Computed values

crystal & symmetry & method & remark & highest-frequency Γ mode without LO–TO splitting [cm⁻¹] \\
\hline
HgBeZnTe3 & P3m1 & r²SCAN & without LO-TO splitting & 462 \\
Ca2Co2BSi & Immm, no. 71 & r²SCAN & without LO-TO splitting & 814 \\
chromium gallium carbide & P63/mmc, no. 194 & r²SCAN & without LO-TO splitting & 714 \\
Fe2Ni5 & R-3m, no. 166 & MACE-MPA-0 (machine-learned potential) & without LO-TO splitting & 279 \\
LuCuP2Se6 & P-31c & PET-OMAD-S+D3(BJ) (machine-learned potential) & without LO-TO splitting & 459 \\
Fe5Si & P-3m1, no. 164 & r²SCAN & without LO-TO splitting & 353 \\
Ba2CaF8 & C2/m, no. 12 & r²SCAN & has imaginary modes; without LO-TO splitting & 384 \\
Ca2MgMoN4 & Pmn21, no. 31 & r²SCAN & without LO-TO splitting & 883 \\